Computed values

Q: What does r2SCAN+rVV10 shifted to the HSE06 gap give for KInP2S7 (C2)?
A: The refractive index in the long-wavelength limit is 2.24, the electronic contribution to the dielectric constant is 5.00, the index of refraction at 589 nm is 2.34, the long-wavelength birefringence is 0.060, the birefringence at a wavelength of 589 nm is 0.082 and the νd is 15.

Task: estimate the r2SCAN+rVV10 shifted to the HSE06 gap result for Cl6 K3 Rh1 (P21/c).
Answer: refractive index in the long-wavelength limit 1.80, electronic contribution to the dielectric constant 3.24, index of refraction at 589 nm 1.85, long-wavelength birefringence 0.013, birefringence at a wavelength of 589 nm 0.016 and νd 22

Q: What does r2SCAN+U+rVV10 shifted to the HSE06 gap give for Cs2 I4 Mn1 (P21/m)?
A: The refractive index in the long-wavelength limit is 1.84, the electronic contribution to the dielectric constant is 3.37, the index of refraction at 589 nm is 1.88, the long-wavelength birefringence is 0.011, the birefringence at a wavelength of 589 nm is 0.010 and the νd is 24.

Task: estimate the r2SCAN+rVV10 shifted to the HSE06 gap result for Ga1 Li1 Po2 (I-42d).
Answer: refractive index in the long-wavelength limit 2.93, electronic contribution to the dielectric constant 8.61, index of refraction at 589 nm 3.75, long-wavelength birefringence 0.055, birefringence at a wavelength of 589 nm 0.195 and threshold energy for direct absorption of 1 per micrometer 1.58 eV

Q: What does r2SCAN shifted to the HSE06 gap give for F4 Ra1 Sr1 (I41/amd)?
A: The refractive index in the long-wavelength limit is 1.50, the electronic contribution to the dielectric constant is 2.25, the index of refraction at 589 nm is 1.51, the long-wavelength birefringence is 0.001, the birefringence at a wavelength of 589 nm is 0.001 and the νd is 96.

Q: What does r2SCAN shifted to the HSE06 gap give for Ag3 Cl2 F6 Nb1 (C2/m)?
A: The refractive index in the long-wavelength limit is 1.76, the electronic contribution to the dielectric constant is 3.08, the index of refraction at 589 nm is 1.79, the long-wavelength birefringence is 0.098, the birefringence at a wavelength of 589 nm is 0.111 and the νd is 25.

Q: What does r2SCAN shifted to the HSE06 gap give for Al2 S3 (R-3c)?
A: The refractive index in the long-wavelength limit is 2.52, the electronic contribution to the dielectric constant is 6.36, the index of refraction at 589 nm is 2.63, the long-wavelength birefringence is 0.027, the birefringence at a wavelength of 589 nm is 0.036 and the νd is 20.

Q: What does r2SCAN shifted to the HSE06 gap give for RbKF2 (R-3m)?
A: The refractive index in the long-wavelength limit is 1.42, the electronic contribution to the dielectric constant is 2.00, the index of refraction at 589 nm is 1.42, the long-wavelength birefringence is 0.001, the birefringence at a wavelength of 589 nm is 0.001 and the νd is 97.

Task: estimate the r2SCAN+rVV10 shifted to the HSE06 gap result for As2 Au2 Cs3 Na1 (Pm).
Answer: refractive index in the long-wavelength limit 2.75, electronic contribution to the dielectric constant 7.57, index of refraction at 589 nm 3.63, long-wavelength birefringence 0.524, birefringence at a wavelength of 589 nm 1.426 and threshold energy for direct absorption of 1 per micrometer 1.44 eV

Q: What does r2SCAN shifted to the HSE06 gap give for orthorhombic antiperovskite Ca3AsN?
A: The refractive index in the long-wavelength limit is 2.64, the electronic contribution to the dielectric constant is 6.96, the index of refraction at 589 nm is 2.98, the long-wavelength birefringence is 0.007, the birefringence at a wavelength of 589 nm is 0.016 and the threshold energy for direct absorption of 1 per micrometer is 1.79 eV.

Q: What does r2SCAN+rVV10 shifted to the HSE06 gap give for I4 In1 K2 Na1 (P2/m)?
A: The refractive index in the long-wavelength limit is 1.95, the electronic contribution to the dielectric constant is 3.81, the index of refraction at 589 nm is 2.04, the long-wavelength birefringence is 0.027, the birefringence at a wavelength of 589 nm is 0.031 and the νd is 15.

Q: What does r2SCAN+rVV10 shifted to the HSE06 gap give for C19H13N3 (P-1)?
A: The refractive index in the long-wavelength limit is 1.95, the electronic contribution to the dielectric constant is 3.79, the index of refraction at 589 nm is 2.06, the long-wavelength birefringence is 0.701, the birefringence at a wavelength of 589 nm is 0.891 and the threshold energy for direct absorption of 1 per micrometer is 3.68 eV.

Task: estimate the r2SCAN+rVV10 shifted to the HSE06 gap result for Li1 Se3 Tl1 Zr1 (P21/m).
Answer: refractive index in the long-wavelength limit 2.91, electronic contribution to the dielectric constant 8.49, index of refraction at 589 nm 3.69, long-wavelength birefringence 0.223, birefringence at a wavelength of 589 nm 1.227 and threshold energy for direct absorption of 1 per micrometer 1.71 eV

Task: estimate the r2SCAN+rVV10 shifted to the HSE06 gap result for Cl4 I2 Rb2 Se1 (I4/m).
Answer: refractive index in the long-wavelength limit 2.36, electronic contribution to the dielectric constant 5.57, index of refraction at 589 nm 2.91, long-wavelength birefringence 0.548, birefringence at a wavelength of 589 nm 1.350 and threshold energy for direct absorption of 1 per micrometer 2.34 eV

Q: What does r2SCAN+U+rVV10 shifted to the HSE06 gap give for Br5 Mn1 Sn1 Tl1 (C2/c)?
A: The refractive index in the long-wavelength limit is 2.08, the electronic contribution to the dielectric constant is 4.31, the index of refraction at 589 nm is 2.18, the long-wavelength birefringence is 0.033, the birefringence at a wavelength of 589 nm is 0.029 and the νd is 13.

Q: What does r2SCAN shifted to the HSE06 gap give for F6 Fr2 Na1 Y1 (Fm-3m)?
A: The refractive index in the long-wavelength limit is 1.54, the electronic contribution to the dielectric constant is 2.38, the index of refraction at 589 nm is 1.55, the νd is 83, the threshold energy for direct absorption of 1 per micrometer is 8.59 eV and the theoretical absorption onset relative to the band gap is 0.01 eV.

Task: estimate the r2SCAN shifted to the HSE06 gap result for F6 P1 Tl1 (R-3m).
Answer: refractive index in the long-wavelength limit 1.52, electronic contribution to the dielectric constant 2.32, index of refraction at 589 nm 1.54, long-wavelength birefringence 0.001, birefringence at a wavelength of 589 nm 0.002 and νd 57

Task: estimate the r2SCAN+U shifted to the HSE06 gap result for F4 Fe3 O2 (C2/m).
Answer: refractive index in the long-wavelength limit 1.97, electronic contribution to the dielectric constant 3.88, index of refraction at 589 nm 2.00, long-wavelength birefringence 0.389, birefringence at a wavelength of 589 nm 0.363 and threshold energy for direct absorption of 1 per micrometer 1.39 eV

Q: What does r2SCAN shifted to the HSE06 gap give for Am1 O8 Rb3 V2 (P-3m1)?
A: The refractive index in the long-wavelength limit is 1.82, the electronic contribution to the dielectric constant is 3.31, the index of refraction at 589 nm is 1.86, the long-wavelength birefringence is 0.005, the birefringence at a wavelength of 589 nm is 0.011 and the νd is 22.

Task: estimate the r2SCAN+U shifted to the HSE06 gap result for Ba1 Ho2 Ni1 O5 (Immm).
Answer: refractive index in the long-wavelength limit 2.02, electronic contribution to the dielectric constant 4.07, index of refraction at 589 nm 2.06, long-wavelength birefringence 0.032, birefringence at a wavelength of 589 nm 0.036 and νd 37

Q: What does r2SCAN+U shifted to the HSE06 gap give for Bi1 Co1 O5 Zn1 (P21/c)?
A: The refractive index in the long-wavelength limit is 2.26, the electronic contribution to the dielectric constant is 5.11, the index of refraction at 589 nm is 2.57, the long-wavelength birefringence is 0.223, the birefringence at a wavelength of 589 nm is 0.338 and the threshold energy for direct absorption of 1 per micrometer is 2.05 eV.

Q: What does r2SCAN+rVV10 shifted to the HSE06 gap give for Cl1 Cs1 F2 Tl2 (P21/m)?
A: The refractive index in the long-wavelength limit is 1.88, the electronic contribution to the dielectric constant is 3.55, the index of refraction at 589 nm is 1.95, the long-wavelength birefringence is 0.078, the birefringence at a wavelength of 589 nm is 0.098 and the νd is 19.

Task: estimate the r2SCAN+U shifted to the HSE06 gap result for Br6 Ca1 Li1 U1 (P-31c).
Answer: refractive index in the long-wavelength limit 1.85, electronic contribution to the dielectric constant 3.43, index of refraction at 589 nm 1.91, long-wavelength birefringence 0.017, birefringence at a wavelength of 589 nm 0.017 and νd 19

Task: estimate the r2SCAN+rVV10 shifted to the HSE06 gap result for RbCrSe2 (R-3m).
Answer: refractive index in the long-wavelength limit 2.67, electronic contribution to the dielectric constant 7.11, index of refraction at 589 nm 3.32, long-wavelength birefringence 0.276, birefringence at a wavelength of 589 nm 0.598 and threshold energy for direct absorption of 1 per micrometer 2.13 eV